| formula | symmetry | method | longitudinal speed of sound in a polycrystal [km/s] | transverse speed of sound in a polycrystal [km/s] | elastic Debye temperature [K] |
|---|---|---|---|---|---|
| HfTiGe2Si2 | No. 22 | r2SCAN meta-GGA | 5.992 | 3.689 | 481.8 |